monoclinic BaCaFe4O7 in Cc, no. 9 by r2SCAN+U => elastic stiffness C11 157 GPa, elastic stiffness C12 84.5 GPa, elastic stiffness C13 76.7 GPa, elastic stiffness C22 149 GPa, elastic stiffness C23 76.5 GPa, elastic stiffness C33 151 GPa
monoclinic SrCa3Rh in Pm, no. 6 by r2SCAN meta-GGA => elastic stiffness C11 32.9 GPa, elastic stiffness C12 15.9 GPa, elastic stiffness C13 12.5 GPa, elastic stiffness C22 44.3 GPa, elastic stiffness C23 18.2 GPa, elastic stiffness C33 29.1 GPa
triclinic SrCo(PO4)2 in P-1, no. 2 by r2SCAN+U => elastic stiffness C11 55.2 GPa, elastic stiffness C12 18.1 GPa, elastic stiffness C13 40.2 GPa, elastic stiffness C22 70.0 GPa, elastic stiffness C23 31.8 GPa, elastic stiffness C33 101 GPa
tetragonal Zr4CuAg in P4/mmm, no. 123 by r2SCAN meta-GGA => elastic stiffness C11 176 GPa, elastic stiffness C12 58.9 GPa, elastic stiffness C13 95.1 GPa, elastic stiffness C33 144 GPa, elastic stiffness C44 66.6 GPa, elastic stiffness C66 30.9 GPa
triclinic SrLa3Ti4O12 in P1, no. 1 by r2SCAN+U => elastic stiffness C11 235 GPa, elastic stiffness C12 134 GPa, elastic stiffness C13 99.8 GPa, elastic stiffness C22 291 GPa, elastic stiffness C23 126 GPa, elastic stiffness C33 278 GPa
MgRh2Ir in Cmmm by r2SCAN meta-GGA => elastic stiffness C44 161 GPa, elastic stiffness C55 73.3 GPa, elastic stiffness C66 147 GPa
monoclinic La2RhCu in P21/m, no. 11 by r2SCAN meta-GGA => elastic stiffness C11 68.5 GPa, elastic stiffness C12 61.5 GPa, elastic stiffness C13 46.8 GPa, elastic stiffness C22 85.8 GPa, elastic stiffness C23 59.9 GPa, elastic stiffness C33 85.2 GPa
orthorhombic LaZrS3 in Cmcm, no. 63 by r2SCAN meta-GGA => elastic stiffness C44 29.8 GPa, elastic stiffness C55 51.1 GPa, elastic stiffness C66 66.7 GPa
hexagonal YPd6Sb4 in P-6m2, no. 187 by r2SCAN meta-GGA => elastic stiffness C11 156 GPa, elastic stiffness C12 113 GPa, elastic stiffness C13 98.1 GPa, elastic stiffness C33 170 GPa, elastic stiffness C44 24.7 GPa
triclinic C11H9F2NO2 in P-1, no. 2 by r2SCAN+rVV10 => elastic stiffness C24 -1.3 GPa, elastic stiffness C25 -3.0 GPa, elastic stiffness C26 1.0 GPa, elastic stiffness C34 -10.1 GPa, elastic stiffness C35 3.5 GPa, elastic stiffness C36 0.1 GPa
Sc2Cu5Al5 in Pmmm by r2SCAN meta-GGA => elastic stiffness C44 75.1 GPa, elastic stiffness C55 86.1 GPa, elastic stiffness C66 80.7 GPa
monoclinic Y6BiAs5 in C2/m, no. 12 by r2SCAN+rVV10 => elastic stiffness C11 145 GPa, elastic stiffness C12 38.6 GPa, elastic stiffness C13 51.8 GPa, elastic stiffness C22 145 GPa, elastic stiffness C23 51.5 GPa, elastic stiffness C33 132 GPa